Simulation summary

Li$_5$NiN$_2$ in P6/mmm, double counting: fixed, bands: pbesol, kelvin: 600 by PBEsol+DMFT at 600 K with a fixed double counting, paramagnetic -> DMFT spectral gap in the paramagnetic state 1.0 eV, maximum persistent local magnetic moment along one axis in the paramagnetic state (DMFT) 0.89 Bohr magnetons, largest instantaneous local magnetic moment along one axis from DMFT 1.13 Bohr magnetons
Mg$_2$Zn$_{15}$Ga$_2$ in R$\bar{3}$m by r2SCAN meta-GGA -> unscreened Drude plasma energy 5.51 eV, lowest bare plasma energy over all polarisations 5.43 eV, energy of the lowest plasmon mode 12.32 eV, plasmonic figure of merit −ε′/ε″ at 633 nm 0.76, fraction of incident sunlight absorbed by an opaque specimen 20 %, visible light transmittance of a 10 nm film 9 %
In$_5$Sn$_2$ in C2/m, +0.5% axial strain in the [100] direction by DFT (PBEsol) (remark: doubtful) -> mean density of states in a window of roughly ±0.2 eV centred on E$_F$ 0.447 states/eV per atom
C$_{13}$H$_{20}$O$_5$ in P2$_1$ by r²SCAN+rVV10 -> cell volume per atom 7.9 Å^3/atom
A15 Mo$_3$Al by r2SCAN meta-GGA -> length of lattice vector a 4.951 Å [lab value: a = 4.95 Å (A15)]
Ti$_5$Zn$_2$GaN$_2$ in P$\bar{6}$m2 by r2SCAN meta-GGA (remark: the magnetic order is undecided) -> net magnetization 0.00 μ_B/atom
CsAg$_2$OsBr$_8$ in P$\bar{1}$ by r²SCAN+rVV10 -> density of states at the Fermi level with spin-orbit coupling 0.41 per eV per atom
MgSbTe2Cl in C2/m by r2SCAN meta-GGA -> E$_{form}$ -0.81 eV/atom
orthorhombic LiMnO$_2$ by r²SCAN+U -> net magnetization 0.00 μ_B/atom
CaRh$_2$O$_6$ in P$\bar{3}$1m by r2SCAN meta-GGA -> net magnetization 0.00 μ_B/atom
NaTl$_2$NpCl$_6$ in C2/m by r²SCAN+U -> average Bader volume per Na atom 9.1 Å³, average Bader volume per Tl atom 34.6 Å³, average Bader volume per Np atom 20.8 Å³, average Bader volume per Cl atom 34.2 Å³
Cu7Se2S2 in Cmmm by r2SCAN meta-GGA -> V$_{zz}$(Se) 4.84 ×10²¹ V/m², (V$_{xx}$ − V$_{yy}$)/V$_{zz}$ at the Se site 0.49, V$_{zz}$(S) 2.79 ×10²¹ V/m², (V$_{xx}$ − V$_{yy}$)/V$_{zz}$ at the S site 0.96, magnitude of the S quadrupole coupling constant 4.69 MHz, maximum sulfur nuclear quadrupole resonance (NQR) frequency 2.68 MHz